DFT results

Ni₉Co₁₂Te₄ in Pmm2 by r²SCAN => crystallographic density D_x 8.54 g cm⁻³, formation energy ΔE_cp relative to the most competing phases 46 meV/atom, cohesive energy 4.34 eV per atom, D(E_F) 0.54 per eV per atom
Mg2CdTeSe2 in Cmc21 by r2SCAN+rVV10 => mean on-site force constant Φ_ii of Mg 93 N/m, mean on-site force constant Φ_ii of Cd 82 N/m, mean on-site force constant Φ_ii of Te 104 N/m, mean on-site force constant Φ_ii of Se 110 N/m
ReTlCl₆ in R3̄ by r2SCAN+rVV10 => Tl 6s contribution to N(E_F) in states per eV per Tl atom 0.088, Tl 6p contribution to N(E_F) in states per eV per Tl atom 0.057, Re 5d contribution to N(E_F) in states per eV per Re atom 2.15, Cl 3p contribution to N(E_F) in states per eV per Cl atom 0.38
LaCoPO, (100) film, about 10 Å thick, with Lu for the outermost La by PBEsol => WF 4.3 eV